* face-centered cubic Pt (111) on top of L12 VRh3 (111): r2SCAN+rVV10 work of interfacial separation 4.80 J/m2, minimum atom–atom distance between film and substrate 2.69 angstrom, work function of the film minus that of the substrate 0.648 eV
* orthorhombic Cr3C2 (001) on top of body-centered cubic W (110): r2SCAN+rVV10 work of interfacial separation 5.88 J/m2, minimum atom–atom distance between film and substrate 2.23 angstrom, work function of the film minus that of the substrate -0.228 eV
* tetragonal MnF2 (110) on top of orthorhombic Ba2ZnAs2 (010): r2SCAN+rVV10 work of interfacial separation 0.834 J/m2, minimum atom–atom distance between film and substrate 2.73 angstrom, interfacial dipole shift 1.34 eV
* Fm-3m Ir(100) on Fm-3m PaAs(100): r2SCAN+rVV10 work of interfacial separation 4.44 J/m2, minimum atom–atom distance between film and substrate 2.55 angstrom, work function of the film minus that of the substrate 2.55 eV
* α-Tl (10-11) on top of hexagonal CdS (10-10): r2SCAN+rVV10 (remark: this method failed a lab check: work of separation) work of interfacial separation 0.578 J/m2
* orthorhombic CuTe (001) on top of 4H SiC (10-10): r2SCAN+rVV10 (remark: this method failed a lab check: work of separation) work of interfacial separation 0.63 J/m2
* monoclinic Pd7Se2 (001) on top of fcc Cu (100): r2SCAN+rVV10 work of interfacial separation 2.67 J/m2, minimum atom–atom distance between film and substrate 2.47 angstrom, work function of the film minus that of the substrate 0.421 eV
* Au (001)/Mo2N (001) interface: r2SCAN+rVV10 work of separation (WoS) 2.78 J/m2, effective work of adhesion min(W_sep, 2γ_metal) 2.78 J/m2, contact angle (CA) 4.47 deg, interfacial distance 2.39 angstrom
* cubic YH2 (111) on top of hexagonal PtSb (10-10): r2SCAN+rVV10 work of interfacial separation 1.24 J/m2, minimum atom–atom distance between film and substrate 2.84 angstrom, work function of the film minus that of the substrate -1.71 eV
* Au(001) on Hf-ended SrHfO3(010) (orthorhombic perovskite structure): r2SCAN+rVV10 (remark: this method failed a lab check: a work of adhesion's change between two substrates) work of separation (WoS) 1.11 J/m2, effective work of adhesion min(W_sep, 2γ_metal) 1.11 J/m2, contact angle (CA) 102 deg
* hexagonal LaCu2 (0001) on top of tetragonal SrO2 (001): r2SCAN+rVV10 (remark: this method failed a lab check: work of separation) work of interfacial separation 7.22 J/m2
* matlockite-type PbBrF (001) on top of hexagonal InGaO3 (11-20): r2SCAN+rVV10 work of interfacial separation 0.51 J/m2, minimum atom–atom distance between film and substrate 2.77 angstrom, interfacial dipole shift -0.38 eV
* Li (110)/B-terminated ScB2 (11−21) interface: r2SCAN+rVV10 work of separation (WoS) 2.60 J/m2, effective work of adhesion min(W_sep, 2γ_metal) 1.10 J/m2, contact angle (CA) 0 deg, interfacial distance 1.44 angstrom
* P63/mmc BN(0001) on F-43m YNiBi(110): r2SCAN+rVV10 work of interfacial separation 0.386 J/m2, minimum atom–atom distance between film and substrate 3.02 angstrom, interfacial dipole shift -0.901 eV
* face-centered cubic Pt (110) on top of hexagonal GaN (11-20), lattice match 2: r2SCAN+rVV10 (remark: this method failed a lab check: work of separation) work of interfacial separation 2.62 J/m2
* tetragonal Hf2Ge (211) on top of monoclinic MgWO4 (010): r2SCAN+rVV10 (remark: this method failed a lab check: work of separation) work of interfacial separation 1.46 J/m2
* P-3m1 Hf2N2S(0001) on R-3m MgAl2Se4(0001): r2SCAN+rVV10 work of interfacial separation 0.27 J/m2, minimum atom–atom distance between film and substrate 3.38 angstrom, interfacial dipole shift 0.12 eV
* monoclinic Co2Al9 (001) on top of orthorhombic Ba3P4 (110): r2SCAN+rVV10 (remark: this method failed a lab check: work of separation) work of interfacial separation 1.42 J/m2
* I4/mmm PbF4(001) on Pnma YF3(010): r2SCAN+rVV10 work of interfacial separation 0.339 J/m2, minimum atom–atom distance between film and substrate 2.45 angstrom, interfacial dipole shift -0.110 eV
* orthorhombic Sr3Sn2O7 (100) on top of tetragonal Ba2ZrO4 (001): r2SCAN+rVV10 work of interfacial separation 1.64 J/m2, minimum atom–atom distance between film and substrate 2.50 angstrom, interfacial dipole shift 0.415 eV
* NiAl (110)/LaGaO3 (120) interface: r2SCAN+rVV10 (remark: this method failed its lab check) work of separation (WoS) 1.02 J/m2, effective work of adhesion min(W_sep, 2γ_metal) 1.02 J/m2, contact angle (CA) 119 deg
* scheelite-type CaZnF4 (112) on top of hexagonal In2Se3 (10-10): r2SCAN+rVV10 work of interfacial separation 0.567 J/m2, minimum atom–atom distance between film and substrate 2.13 angstrom, interfacial dipole shift -0.541 eV
* L12 PaIr3 (110) on top of hexagonal NbAu2 (11-20): r2SCAN+rVV10 work of interfacial separation 4.54 J/m2, minimum atom–atom distance between film and substrate 2.64 angstrom, work function of the film minus that of the substrate -0.54 eV
* cubic PbTiO3 (100) on top of tetragonal Cu2CdSnS4 (001): r2SCAN+rVV10 work of interfacial separation 0.83 J/m2, minimum atom–atom distance between film and substrate 1.95 angstrom, interfacial dipole shift 0.15 eV